spin-polarised G0W0@r2SCAN (with PBEsol+U's spin-orbit coupling added) run on CrSbO4 (No. 65), start: r²SCAN finished: band gap by G0W0 from r2SCAN with spin-orbit coupling = 2.67 eV, splitting of the conduction edge between the spins by G0W0 from r2SCAN with spin-orbit coupling = 0.00 eV, margin from the conduction edge up to the lowest empty d level by G0W0 from r2SCAN with spin-orbit coupling = 0.02 eV